crystal	space group	system	method	remark	result
rhombohedral ScInO₃	R3̄	O interstitial (Oᵢ)	r2SCAN with HSE06 band edges	-	number of unpaired electrons in the +2 charge state 2; number of unpaired electrons in the +1 charge state 1; number of unpaired electrons in the 0 charge state 0.00; number of unpaired electrons in the -2 charge state 0.00
Sn(SO3)2	P21/c	Cr on Sn's site	r2SCAN with HSE06 band edges	further charges may be stable	number of unpaired electrons in the 0 charge state 2; number of unpaired electrons in the -1 charge state 3
hexagonal Sr₂(NO₃)(OH)₃	P6̄2m	interstitial Li (Liᵢ)	r2SCAN with HSE06 band edges	-	number of unpaired electrons in the +1 charge state 0.00; number of unpaired electrons in the 0 charge state 1; number of unpaired electrons in the -1 charge state 0.00
rhombohedral Lu₆WO₁₂	R3̄	F-on-O substitution (F_{O}), 18f site, fractional coordinates 0.03, 0.22, 0.4	r2SCAN with HSE06 band edges	-	number of unpaired electrons in the +1 charge state 0.00; number of unpaired electrons in the 0 charge state 1
hexagonal BaZn(BO₃)F	P6̄	K-on-Ba substitution (K_{Ba})	r2SCAN with HSE06 band edges	further charges may be stable	number of unpaired electrons in the 0 charge state 1; number of unpaired electrons in the -1 charge state 0.00
orthorhombic YF₃	-	Y interstitial (Yᵢ)	r2SCAN with HSE06 band edges	-	number of unpaired electrons in the -3 charge state 0.00
orthorhombic Mg₂ZnSe₂S	Cmc2₁	N-on-S substitution (N_{S})	r2SCAN with HSE06 band edges	further charges may be stable	number of unpaired electrons in the 0 charge state 1; number of unpaired electrons in the -1 charge state 0.00
orthorhombic Sr₂GaAlSe₅	Cmc2₁	Fe-on-Ga substitution (Fe_{Ga})	r2SCAN+rVV10 with HSE06 band edges	-	number of unpaired electrons in the 0 charge state 5; number of unpaired electrons in the -1 charge state 4
wurtz-stannite AgCd₂GaS₄	-	Ga vacancy (V_{Ga})	r2SCAN with HSE06 band edges	further charges may be stable	number of unpaired electrons in the +3 charge state 0.00; number of unpaired electrons in the +2 charge state 1; number of unpaired electrons in the +1 charge state 0.00; number of unpaired electrons in the -1 charge state 0.00; number of unpaired electrons in the -2 charge state 1; number of unpaired electrons in the -3 charge state 0.00
zinc-blende ZnS	F-43m	Si on S's site	r2SCAN with HSE06 band edges	-	number of unpaired electrons in the +4 charge state 0.00; number of unpaired electrons in the +3 charge state 1; number of unpaired electrons in the +2 charge state 0.00; number of unpaired electrons in the 0 charge state 2; number of unpaired electrons in the -1 charge state 1; number of unpaired electrons in the -2 charge state 0.00
ilmenite-type MgSnO₃	-	N-on-O substitution (N_{O})	r2SCAN with HSE06 band edges	-	number of unpaired electrons in the +3 charge state 0.00; number of unpaired electrons in the +2 charge state 1; number of unpaired electrons in the +1 charge state 0.00; number of unpaired electrons in the 0 charge state 1; number of unpaired electrons in the -1 charge state 0.00
Sc2SeS2	Immm	interstitial Se	r2SCAN with HSE06 band edges	further charges may be stable	number of unpaired electrons in the +4 charge state 0.00; number of unpaired electrons in the +3 charge state 1; number of unpaired electrons in the 0 charge state 0.00; number of unpaired electrons in the -1 charge state 1; number of unpaired electrons in the -2 charge state 0.00
orthorhombic perovskite KCaF₃	-	F interstitial (Fᵢ)	r2SCAN with HSE06 band edges	-	number of unpaired electrons in the +1 charge state 0.00; number of unpaired electrons in the 0 charge state 1; number of unpaired electrons in the -1 charge state 0.00
monoclinic Bi₆HfO₈(PO₄)₂	C2	Hf interstitial (Hfᵢ)	r2SCAN with HSE06 band edges	further charges may be stable	number of unpaired electrons in the +5 charge state 1; number of unpaired electrons in the +4 charge state 0.00; number of unpaired electrons in the +2 charge state 0.00; number of unpaired electrons in the +1 charge state 1; number of unpaired electrons in the 0 charge state 0.00
tetragonal CaCu₂O₄	I4₁/a	Ca-on-Cu antisite defect (Ca_{Cu})	r2SCAN with HSE06 band edges	further charges may be stable	number of unpaired electrons in the 0 charge state 1; number of unpaired electrons in the -1 charge state 0.00
rhombohedral Al₃O₃N	R3̄m	N vacancy (V_{N})	r2SCAN with HSE06 band edges	further charges may be stable	number of unpaired electrons in the +3 charge state 0.00; number of unpaired electrons in the +2 charge state 1; number of unpaired electrons in the +1 charge state 0.00; number of unpaired electrons in the 0 charge state 1
tetragonal MgCdSi₂As₄	I4̄	Cd vacancy (V_{Cd})	r2SCAN with HSE06 band edges	-	number of unpaired electrons in the +2 charge state 0.00; number of unpaired electrons in the 0 charge state 2; number of unpaired electrons in the -1 charge state 1; number of unpaired electrons in the -2 charge state 0.00
cubic BAs	-	As interstitial (Asᵢ)	r2SCAN with HSE06 band edges	-	number of unpaired electrons in the +1 charge state 0.00; number of unpaired electrons in the 0 charge state 1; number of unpaired electrons in the -1 charge state 0.00
cubic Li₂O	Fm3̄m	O interstitial (Oᵢ)	r2SCAN with HSE06 band edges	-	number of unpaired electrons in the +1 charge state 1; number of unpaired electrons in the 0 charge state 0.00; number of unpaired electrons in the -1 charge state 1; number of unpaired electrons in the -2 charge state 0.00
tetragonal MgAs₄	P4₁2₁2	Se-on-As substitution (Se_{As}), 8b site (0.02, 0.9, 0.13)	r2SCAN with HSE06 band edges	-	number of unpaired electrons in the +1 charge state 0.00; number of unpaired electrons in the 0 charge state 1; number of unpaired electrons in the -1 charge state 0.00
monoclinic Y₂(CN₂)₃	C2/m	P-on-N substitution (P_{N}), crystallographic site 4i, (x, y, z) = (0.01, 0, 0.24)	r2SCAN with HSE06 band edges	further charges may be stable	number of unpaired electrons in the +4 charge state 0.00; number of unpaired electrons in the +2 charge state 0.00; number of unpaired electrons in the +1 charge state 1; number of unpaired electrons in the 0 charge state 0.00
orthorhombic Ba₃HfF₁₀	Cmcm	F vacancy (V_{F}), 8f site, fractional coordinates 0, 0.4, 0.04	r2SCAN with HSE06 band edges	-	number of unpaired electrons in the +1 charge state 0.00; number of unpaired electrons in the 0 charge state 1
anorpiment (As₂S₃)	-	Sn-on-As substitution (Sn_{As}), crystallographic site 2i, (x, y, z) = (0.06, 0.14, 0.33)	r2SCAN+rVV10 with HSE06 band edges	-	number of unpaired electrons in the +1 charge state 0.00; number of unpaired electrons in the 0 charge state 1; number of unpaired electrons in the -1 charge state 0.00
BaTiO3	C2221	interstitial Ba	r2SCAN with HSE06 band edges	-	number of unpaired electrons in the +2 charge state 0.00; number of unpaired electrons in the +1 charge state 1
titanite-type CaAlTaO₅	-	Ti-on-Ta substitution (Ti_{Ta})	r2SCAN with HSE06 band edges	-	number of unpaired electrons in the +2 charge state 1; number of unpaired electrons in the +1 charge state 0.00; number of unpaired electrons in the -1 charge state 0.00; number of unpaired electrons in the -2 charge state 1
tetragonal CaAl₂Te₄	P4/nbm	Ca vacancy (V_{Ca})	r2SCAN+rVV10 with HSE06 band edges	-	number of unpaired electrons in the +1 charge state 1; number of unpaired electrons in the 0 charge state 0.00; number of unpaired electrons in the -2 charge state 0.00
cubic HfW₂O₈	P2₁3	O vacancy (V_{O}), crystallographic site 4a located at 0.48, 0.48, 0.48	r2SCAN with HSE06 band edges	further charges may be stable	number of unpaired electrons in the +2 charge state 0.00; number of unpaired electrons in the +1 charge state 1; number of unpaired electrons in the 0 charge state 0.00
MgTe	F-43m	F on Te's site	r2SCAN+rVV10 with HSE06 band edges	-	number of unpaired electrons in the +1 charge state 0.00; number of unpaired electrons in the 0 charge state 1; number of unpaired electrons in the -1 charge state 0.00
monoclinic Bi₂WO₄(TeO₃)₂	C2/c	N-on-O substitution (N_{O}), 8f site, fractional coordinates 0.22, -0.0, 0.45	r2SCAN+rVV10 with HSE06 band edges	-	number of unpaired electrons in the +3 charge state 0.00; number of unpaired electrons in the +2 charge state 1; number of unpaired electrons in the +1 charge state 0.00; number of unpaired electrons in the -1 charge state 0.00
SrZrF6	Cmme	O on F's site, site 8m at 0 0.08 0.15	r2SCAN with HSE06 band edges	-	number of unpaired electrons in the +3 charge state 0.00; number of unpaired electrons in the +2 charge state 1; number of unpaired electrons in the 0 charge state 1; number of unpaired electrons in the -1 charge state 0.00
chalcopyrite MgGeAs₂	-	As-on-Ge antisite defect (As_{Ge})	r2SCAN with HSE06 band edges	-	number of unpaired electrons in the +1 charge state 0.00; number of unpaired electrons in the 0 charge state 1; number of unpaired electrons in the -1 charge state 0.00
chalcopyrite MgSiP₂	-	C-on-P substitution (C_{P})	r2SCAN with HSE06 band edges	further charges may be stable	number of unpaired electrons in the 0 charge state 1; number of unpaired electrons in the -1 charge state 0.00